{"compound": "Sc2P3N7", "space_group": "P-421m", "method": "r2SCAN", "remark": "signs depend on the cell's orientation", "EO coefficient r63 [pm/V]": 0.26, "EO coefficient r41 [pm/V]": -0.08}
{"compound": "Mg2GaSbN4", "space_group": "Pmn21", "method": "r2SCAN", "remark": "signs depend on the cell's orientation", "EO coefficient r33 [pm/V]": -1.57, "EO coefficient r13 [pm/V]": 0.77, "EO coefficient r23 [pm/V]": 0.63, "EO coefficient r51 [pm/V]": 0.60, "EO coefficient r42 [pm/V]": 0.20}
{"compound": "BaLa2Ge2S8", "space_group": "Cc", "method": "r2SCAN and r2SCAN+rVV10", "remark": "signs depend on the cell's orientation", "EO coefficient r23 [pm/V]": 0.40, "EO coefficient r51 [pm/V]": -0.37, "EO coefficient r53 [pm/V]": -0.24, "EO coefficient r42 [pm/V]": 0.15}
{"compound": "RhSeF", "space_group": "P3m1", "method": "r2SCAN and r2SCAN+rVV10", "remark": "signs depend on the cell's orientation", "EO coefficient r51 [pm/V]": -4.26, "EO coefficient r22 [pm/V]": -4.00, "EO coefficient r13 [pm/V]": -2.45, "EO coefficient r33 [pm/V]": -1.32}
{"compound": "BaAl2Sb2O7", "space_group": "R32", "method": "r2SCAN", "remark": "signs depend on the cell's orientation", "EO coefficient r11 [pm/V]": 1.12, "EO coefficient r41 [pm/V]": 0.55}
{"compound": "SeS2", "space_group": "P1", "method": "r2SCAN and r2SCAN+rVV10", "remark": "signs depend on the cell's orientation", "EO coefficient r11 [pm/V]": 0.97, "EO coefficient r12 [pm/V]": 0.96, "EO coefficient r61 [pm/V]": 0.93, "EO coefficient r32 [pm/V]": -0.77, "EO coefficient r43 [pm/V]": -0.63, "EO coefficient r53 [pm/V]": -0.63}
{"compound": "K3LiP2O7", "space_group": "C2221", "method": "r2SCAN", "remark": "signs depend on the cell's orientation", "EO coefficient r41 [pm/V]": 0.28, "EO coefficient r52 [pm/V]": -0.19, "EO coefficient r63 [pm/V]": 0.15}
{"compound": "Al2CTe", "space_group": "I-42d", "method": "r2SCAN", "remark": "signs depend on the cell's orientation", "EO coefficient r41 [pm/V]": 0.73, "EO coefficient r63 [pm/V]": 0.69}
{"compound": "SrBi2O4", "space_group": "I41", "method": "r2SCAN", "remark": "signs depend on the cell's orientation", "EO coefficient r33 [pm/V]": -7.05, "EO coefficient r41 [pm/V]": 2.30, "EO coefficient r51 [pm/V]": -1.82, "EO coefficient r13 [pm/V]": -0.62}
{"compound": "Ca2ZnAsP", "space_group": "Cmc21", "method": "r2SCAN", "remark": "signs depend on the cell's orientation", "EO coefficient r23 [pm/V]": 0.62, "EO coefficient r51 [pm/V]": -0.46, "EO coefficient r42 [pm/V]": -0.17, "EO coefficient r13 [pm/V]": -0.14, "EO coefficient r33 [pm/V]": 0.09}
{"compound": "Tl2MoO4", "space_group": "C2", "method": "r2SCAN", "remark": "signs depend on the cell's orientation", "EO coefficient r61 [pm/V]": -3.05, "EO coefficient r22 [pm/V]": 1.68, "EO coefficient r32 [pm/V]": 1.24, "EO coefficient r43 [pm/V]": -0.92, "EO coefficient r12 [pm/V]": -0.91, "EO coefficient r63 [pm/V]": -0.79}